Zn2In2Se5 in I-4 by r2SCAN+rVV10 → volume of the conventional unit cell (Z = 16) 3720 Å³
Mn3Pd2F10 in No. 136 by r2SCAN+U → conventional cell volume 404.7 Å³, number of atoms in the cell 30
ZrSn2N4 in No. 160 by r2SCAN → cell volume (hexagonal axes) 562.6 Å³, number of atoms in the cell 42
C6H7NO3S in No. 29 by r2SCAN+rVV10 → conventional cell volume (72 atoms) 739.4 Å³
CeFe2GeC in Cmcm by r2SCAN → conventional cell volume (Z = 4) 297.4 Å³, volume per atom 14.87 Å³
AlB2-type zirconium diboride by PBE → volume of the unit cell 30.82 Å³, number of formula units Z 1, volume per atom 10.27 Å³
GeZnO2 in No. 99 by rev-vdW-DF2 → conventional cell volume (12 atoms) 179.8 Å³, volume per atom 14.99 Å³
Mg2NiZn7O10 in No. 8 by PBE+U → cell volume V 493.2 Å³, number of atoms in the cell 40
LuSc3O6 in No. 148 by r2SCAN → cell volume V (hexagonal axes, 30 atoms) 386.3 Å³, volume per atom 12.88 Å³
NbSi4C5 in No. 119 by SevenNet-0 (machine-learned potential) → unit cell volume 223.8 Å³, number of formula units Z 2, volume per atom 11.19 Å³
Ba2TiNbO6 in No. 123 by PBEsol → unit-cell volume (Z = 1) 130.4 Å³
MoCo5Al2 in No. 166 by MACE-MPA-0 (machine-learned potential) → unit cell volume (hexagonal axes) 288.2 Å³, number of atoms in the cell 24
Cs2HfS3 in P21/m by PET-OMAD-S+D3(BJ) (machine-learned potential) → unit-cell volume (12 atoms) 323.9 Å³
Sr2Ca2Bi2S in No. 139 by PBEsol → conventional cell volume (Z = 2) 460.5 Å³, volume per atom 32.90 Å³
Zr6C3O2N in No. 12 by r2SCAN → volume of the conventional unit cell 303.1 Å³, number of formula units Z 2, volume per atom 12.63 Å³
FeTi6GeO16 in No. 59 by r2SCAN+U → cell volume V (Z = 2) 493.4 Å³, volume per atom 10.28 Å³